DFT results

BaPd2Al9 (P6/mmm) by r2SCAN => cell volume V (12 atoms) 233.4 Å³
titanium niobium aluminum carbide TiNbAlC (P3̄m1) by PBE => cell volume V 114.8 Å³, number of formula units Z 2
hafnium chromium tantalum nitride HfCrTaN₃ (P3m1) by PET-OMat-S (machine-learned potential) => cell volume V (Z = 1) 61.90 Å³
Sn6SiO8 (F-43m) by r2SCAN => cell volume V (Z = 4) 1111 Å³
Ca4As2HBr (R-3m) by LDA => cell volume V (hexagonal axes, 24 atoms) 555.8 Å³
cinnabar (mercury sulfide) (P3₁21) by r2SCAN+rVV10 => cell volume V 142.9 Å³, number of formula units Z 3, volume per atom 23.82 Å³
ScTaFe₄ intermetallic (P3̄m1) by PBE => cell volume V 163.2 Å³, number of formula units Z 2
alpha-cesium chloride (Pm3̄m) by LDA => cell volume V (2 atoms) 62.23 Å³, volume per atom 31.11 Å³
gold scandium fluoride AuScF₈ (C2/m) by r2SCAN+rVV10 => cell volume V 668.4 Å³, number of atoms in the cell 40
Heusler Pd₂ZrSn by AM05 => cell volume V (16 atoms) 279.7 Å³
Lu₂Cu₂SrPbTe₆ (Amm2) by PBEsol => cell volume V 658.4 Å³, number of formula units Z 2, volume per atom 27.43 Å³
CaAg₂GeSi (I4mm) by SevenNet-l3i5 (machine-learned potential) => cell volume V (10 atoms) 201.8 Å³
tiemannite (mercury selenide) by PET-OMat-S (machine-learned potential) => cell volume V (8 atoms) 246.6 Å³
cesium chromium trichloride (C2/c) by r2SCAN+rVV10 => cell volume V (Z = 4) 542.6 Å³
Ga2AlP3 (P3m1) by PBE => cell volume V 125.1 Å³, number of formula units Z 1
MoTe₂F (R3̄m) by PET-MAD-S 1.6 (machine-learned potential) => cell volume V (hexagonal axes) 284.1 Å³, number of formula units Z 3